First-principles data

SnGe3Se2Te2 (Cm) | PBEsol | volume of the unit cell: 402.4 Å³ | number of formula units Z: 2
VMn3Pd2 (Cmmm) | r2SCAN | unit cell volume (12 atoms): 175.9 Å³
Ag2ZnSiSe2Te2 (C2) | PBEsol | volume of the conventional unit cell (16 atoms): 417.9 Å³
KAgO2 (Pmmm) | vdW-DF-C09 | unit cell volume (Z = 1): 60.93 Å³